GFN1-xTB (tight binding) gives graphite (C) (space group P63/mmc) (+1% biaxial strain in the (0001) plane) an energy relative to the unstrained cell of 7.784 meV/atom and a mean in-plane stress, positive in tension of 14.24 GPa.
PET-OMat-S (machine-learned potential) gives zincblende ZnO (+1.5% biaxial strain parallel to (001), zero out-of-plane strain) an energy relative to the unstrained cell of 4.629 meV/atom and a mean in-plane stress, positive in tension of 3.839 GPa.
PBE+D3(BJ) gives 2H-SiC (space group #186) (+1.6% biaxial strain parallel to (0001), zero out-of-plane strain) an energy relative to the unstrained cell of 9.948 meV/atom and a mean in-plane stress, positive in tension of 9.166 GPa.
SevenNet-l3i5 (machine-learned potential) predicts that InGa4As5 (space group I-4m2) (-3% biaxial strain in the (110) plane) has an energy relative to the unstrained cell of 12.14 meV/atom and a mean in-plane stress, positive in tension of -2.626 GPa.
Stillinger-Weber (force field) predicts that ordered ZnS<sub>0.5</sub>Se<sub>0.5</sub> (space group #156) ((0001)-plane biaxial strain: -1.5%) has an energy relative to the unstrained cell of 4.284 meV/atom and a mean in-plane stress, positive in tension of -2.226 GPa.
GGA-PBE predicts that ordered Ga<sub>0.5</sub>Al<sub>0.5</sub>Sb<sub>0.75</sub>As<sub>0.25</sub> (space group #160) (+1% biaxial strain parallel to (11-20), zero out-of-plane strain) has an energy relative to the unstrained cell of 2.022 meV/atom and a mean in-plane stress, positive in tension of 1.159 GPa.
MACE-MPA-0 (machine-learned potential) predicts that MoSi2-type Ti<sub>2</sub>Pd ((001)-plane biaxial strain: +0.75%) has an energy relative to the unstrained cell of 0.838 meV/atom and a mean in-plane stress, positive in tension of 1.127 GPa.
DFT-LDA gives zinc-blende AlAs (space group F-43m) (+3% uniaxial strain along [110]) an energy relative to the unstrained cell of 6.508 meV/atom and a uniaxial stress, positive in tension of 3.076 GPa.
PBE+D3(BJ) gives antifluorite Na<sub>2</sub>Se (space group #225) ((111)-plane biaxial strain: +0.5%) an energy relative to the unstrained cell of 0.021 meV/atom and a mean in-plane stress, positive in tension of 0.271 GPa.
MACE-MPA-0 (machine-learned potential) predicts that CuAgInSn (space group #156) (+3% biaxial strain parallel to (10-10), zero out-of-plane strain) has an energy relative to the unstrained cell of 12.27 meV/atom and a mean in-plane stress, positive in tension of 2.667 GPa.
PET-MAD-S 1.6 (machine-learned potential) gives δ-AuSn (space group #194) ((11-20)-plane biaxial strain: +1.6%) an energy relative to the unstrained cell of 3.645 meV/atom and a mean in-plane stress, positive in tension of 1.356 GPa.
PET-OMAD-S (machine-learned potential) gives AuAg<sub>2</sub>Bi<sub>2</sub> (space group #64) ((100)-plane biaxial strain: -2.4%) an energy relative to the unstrained cell of 11.58 meV/atom and a mean in-plane stress, positive in tension of -3.786 GPa.
PBE+D3(BJ) gives In<sub>2</sub>GaAs<sub>3</sub> (space group #44) (+2% biaxial strain parallel to (001), zero out-of-plane strain) an energy relative to the unstrained cell of 7.935 meV/atom and a mean in-plane stress, positive in tension of 2.312 GPa.
DFT-LDA gives cristobalite-type BPO4 (space group I-4) (+1% biaxial strain in the (001) plane) an energy relative to the unstrained cell of 0.522 meV/atom and a mean in-plane stress, positive in tension of 0.815 GPa.
DFT-LDA predicts that Ge<sub>2</sub>Si<sub>3</sub>C<sub>3</sub>Sn<sub>2</sub> (space group #160) ((0001)-plane biaxial strain: -1%) has an energy relative to the unstrained cell of 2.451 meV/atom and a mean in-plane stress, positive in tension of -2.508 GPa.
SCAN gives rock-salt PbSe (space group Fm-3m) (-1% biaxial strain in the (111) plane) an energy relative to the unstrained cell of 1.464 meV/atom and a mean in-plane stress, positive in tension of -0.786 GPa.
PET-MAD-S 1.6+D3(BJ) (machine-learned potential) gives ordered W<sub>0.5</sub>Mo<sub>0.5</sub>S<sub>1.5</sub>Se<sub>0.5</sub> (space group #8) ((100)-plane biaxial strain: -2%) an energy relative to the unstrained cell of 13.03 meV/atom and a mean in-plane stress, positive in tension of -5.632 GPa.
GGA-PBEsol gives cuprite-type Ag<sub>2</sub>O ((001)-plane biaxial strain: -2.4%) an energy relative to the unstrained cell of 0.161 meV/atom and a mean in-plane stress, positive in tension of -0.108 GPa.
CHGNet 0.3.0 (machine-learned potential) predicts that half-Heusler TaFeSb (space group F-43m) (+1.5% uniaxial strain along [110]) has an energy relative to the unstrained cell of 0.219 meV/atom and a uniaxial stress, positive in tension of 0.307 GPa.
PBEsol+D3(BJ) predicts that Li<sub>3</sub>Sb (space group #225) (-0.75% strain applied along the [111] axis) has an energy relative to the unstrained cell of 0.351 meV/atom and a uniaxial stress, positive in tension of -0.925 GPa.
PET-OMat-S (machine-learned potential) predicts that PtS (space group P42/mmc) (-1.5% biaxial strain in the (001) plane) has an energy relative to the unstrained cell of 3.374 meV/atom and a mean in-plane stress, positive in tension of -1.987 GPa.
Stillinger-Weber (force field) gives ordered ZnS<sub>0.5</sub>Te<sub>0.5</sub> (space group #115) ((001)-plane biaxial strain: -1.5%) an energy relative to the unstrained cell of 4.705 meV/atom and a mean in-plane stress, positive in tension of -2.096 GPa.
MEAM (force field) predicts that CaF2-type PtAl<sub>2</sub> ((110)-plane biaxial strain: +3%) has an energy relative to the unstrained cell of -19.60 meV/atom and a mean in-plane stress, positive in tension of -12.33 GPa.
PBE+SOC predicts that HfSiC2 (space group P63mc) (+1.5% biaxial strain in the (10-10) plane) has an energy relative to the unstrained cell of 5.742 meV/atom and a mean in-plane stress, positive in tension of 4.550 GPa.
SevenNet-0 (machine-learned potential) gives beta-NaN<sub>3</sub> (+3% strain applied along the [11-20] axis) an energy relative to the unstrained cell of 1.102 meV/atom and a uniaxial stress, positive in tension of 0.742 GPa.
r²SCAN predicts that c-BN (-2% strain applied along the [110] axis) has an energy relative to the unstrained cell of 7.360 meV/atom and a uniaxial stress, positive in tension of -19.78 GPa.
PET-OMAD-S (machine-learned potential) predicts that ordered Si<sub>0.5</sub>Ge<sub>0.5</sub> (space group #44) ((010)-plane biaxial strain: +1%) has an energy relative to the unstrained cell of 2.092 meV/atom and a mean in-plane stress, positive in tension of 1.572 GPa.
GGA-PBEsol gives Ag (space group Fm-3m) (+3% shear strain between [001] and [110]) (remark: doubtful) an energy relative to the unstrained cell of 1.192 meV/atom.
DFT-LDA predicts that CdCl2-type CdBr<sub>2</sub> (space group #166) (under uniaxial strain of +4.5% in the [11-20] direction, other dimensions fixed) has an energy relative to the unstrained cell of 8.181 meV/atom and a uniaxial stress, positive in tension of 2.176 GPa.
PET-OMat-S+D3(BJ) (machine-learned potential) gives rock-salt BaTe (space group Fm-3m) (+2% biaxial strain in the (110) plane) an energy relative to the unstrained cell of 5.804 meV/atom and a mean in-plane stress, positive in tension of 1.063 GPa.
GGA-PBE gives wurtzite ZnSe (space group P63mc) (-0.5% uniaxial strain along [0001]) an energy relative to the unstrained cell of 0.250 meV/atom and a uniaxial stress, positive in tension of -0.499 GPa.
MACE-MPA-0 (machine-learned potential) gives ordered Ta<sub>0.25</sub>Nb<sub>0.75</sub>As<sub>0.5</sub>P<sub>0.5</sub> (space group #8) (+1% biaxial strain parallel to (001), zero out-of-plane strain) an energy relative to the unstrained cell of 4.332 meV/atom and a mean in-plane stress, positive in tension of 4.055 GPa.